Measurements on Lu2O3 (Mn2O3 type, Ia-3) find a Debye temperature of 376.1 K (polycrystal, 293 K, from elastic constants, 96% dense). According to r2SCAN, Lu2O3 (R-3c) has a maximum phonon frequency of 616 1/cm, an average phonon frequency of 305 1/cm, a Debye temp. (from avg. phonon frequency) of 584 K, a width of the largest phonon bandgap of 37 1/cm, a phonon zero-point energy EZP of 56.7 meV per atom and a specific heat at constant volume at 298 K of 0.255 J/(g K).
According to r2SCAN+rVV10, La2AuTe4 (P21/m) has a Fermi-level DOS including spin-orbit effects of 0.13 per eV per atom.
At the PBEsol level, Cs2SrCl4 (I4/mmm) shows an average high-frequency dielectric constant of 2.532, a direction-averaged n(0) of 1.591 and a birefringence Δn (ne − no) of 0.017.
At the r2SCAN level, Li3 O4 Ta1 (P2/c) shows an average linear CTE at 100 K of 7.8 10⁻⁶/K, an average linear CTE at 200 K of 16.2 10⁻⁶/K, an average linear CTE at room temperature of 19.6 10⁻⁶/K, an average linear CTE at 400 K of 21.0 10⁻⁶/K and an average linear CTE at 500 K of 22.0 10⁻⁶/K.
According to HSE06, ordered Sr₁.₅Ca₀.₅CuO₃ (Cm) has a magnitude of the largest Cu magnetic moment within atomic spheres of 0.64 μ_B.
At the HSE06 level, Ca2 Na3 O6 Te1 (C2/m) shows a magnitude of the largest Te magnetic moment within atomic spheres of 0.13 μ_B and a magnitude of the largest O magnetic moment within atomic spheres of 0.12 μ_B.
At the r2SCAN+SOC level, PbSnTe2 (R3m) (remark: The undoped crystal's own electrons and holes change the coefficient by 10 μV/K or more up to 10¹⁹ per cm³ at 300 K, up to 10²⁰ at 600 K and up to 10²⁰ at 900 K, and the second set's often at heavier doping and lower temperature too. Those values, of which some even have their sign reversed, hang on the gap, and on giving electrons and holes the same relaxation time. r2SCAN usually makes a gap too narrow. HSE06 gives these bands a gap of 0.16 eV) shows an intrinsic conductivity per unit relaxation time (σ/τ) at room temperature of 1.1 ×10¹⁸ per Ω m s, an intrinsic conductivity per unit relaxation time (σ/τ) at T = 600 K of 4.7 ×10¹⁸ per Ω m s and an intrinsic conductivity per unit relaxation time (σ/τ) at T = 900 K of 10 ×10¹⁸ per Ω m s.
According to r2SCAN+rVV10, Rb3PrAc2S6 (C2/m) has an electron m* (∥ b) of 0.50 mₑ, a me* (⊥ ab) of 0.61 mₑ and an effective electron mass in the a direction of 0.76 mₑ.